CaAcF5 [P4/mmm] / DFT-r2SCAN / cell volume V: 94.15 Å³ / number of atoms in the cell: 7 / volume per atom: 13.45 Å³
Cu₂CdIn₂Se₅ [Cm, monoclinic] / DFT-HSE06 / cell volume V (Z = 2): 513.6 Å³ / volume per atom: 25.68 Å³